hybrid DFT (HSE06) run on CuGa7 (Fm-3m, cubic) finished: electronic density of states near the Fermi level (within about 0.2 eV) = 0.267 states/eV per atom
DFT (r2SCAN) run on CuInMo2O8 (C2/c, monoclinic) finished: band center of the strongest IR absorption = 732 cm⁻¹, absolute infrared intensity of the most intense band = 3299 km/mol, sum of IR intensities = 14408 km/mol, frequency of the highest polar LO mode = 826 cm⁻¹
SCAN+rVV10 run on KPtO6I (P312, trigonal), +0.75% (11-20) biaxial strain finished: calculated min. direct gap = 2.624 eV
r²SCAN+U run on vanadium dioxide fluoride (Pbam, orthorhombic) finished: static dielectric constant κ = 29.5
r²SCAN with HSE06 band edges run on Ba2LaBiO6 (C2/m, monoclinic), magnesium atom occupying a lanthanum lattice site, Δμ at the growth limit of lowest defect ΔHf finished: formation energy (charge +1, Fermi level at VBM) = 0.28 eV, formation energy (charge -1, Fermi level at VBM) = 2.68 eV
HISS run on CuCd2InS4 (I-42m) finished: V/N = 23.1 Å3/atom
DFT (r2SCAN) run on CuAl (P4/nmm, tetragonal) finished: CIELAB lightness = 87, color coordinate a* = 1, CIELAB yellow-blue coordinate b* = -2, metric chroma C*ab = 2
DFT (r2SCAN) run on Mg5Ag4Au (P4/mmm, tetragonal) finished: imaginary part of the dielectric constant due to interband transitions at 3 eV = 3.4, imaginary part of the dielectric constant due to interband transitions at 5 eV = 2.5
DFT (r2SCAN) run on Y5Co19 (R-3m, rhombohedral) finished: shortest Co–Co distance = 2.37 angstrom, shortest Y–Co distance = 2.89 angstrom
DFT (r2SCAN) run on Rh3Pt (I4/mmm, tetragonal) finished: ρph(300 K) in the ab plane = 6.130 μΩ cm, ρph(300 K) along c = 6.837 μΩ cm, dimensionless electron–phonon coupling λel-ph = 0.422, mean free path le of conduction electrons at 300 K = 6.502 nm
MS2 run on Zn2HfO4 (Cmmm, orthorhombic) finished: V/N = 11.8 Å3/atom
r²SCAN with HSE06 band edges run on In3PO4 (P63), Mg on In's site finished: zero-phonon line (ZPL) for hole capture at q = 0 = 0.68 eV, reorganization energy for hole capture by the q = 0 defect = 0.68 eV, average vibrational quantum for hole capture by a center of charge 0 = 18 meV, HR factor S, lower limit (h⁺ capture, charge state 0) = 37.6, classical hole capture barrier (q = 0) = 0.00 eV
r²SCAN+rVV10 run on Pb4O2SCl2 (C2/m, monoclinic) finished: calculated minimum vertical gap between the valence and conduction bands = 2.06 eV, calculated band-gap energy (incl. SOC) = 1.72 eV
DFT (r2SCAN) run on ErHP4O12 (P21/c, monoclinic) (remark: 4f levels left out) finished: energy above hull (E_hull) = 0.0 meV per atom, theoretical density = 3.54 g/cm^3
DFT (r2SCAN) run on CrNi2Cu (P4/mmm, tetragonal) finished: E_form = 0.02 eV/atom
DFT (r2SCAN) run on Nb6AlSn (Pm-3, cubic) finished: density of states at the Fermi level = 1.29 per eV per atom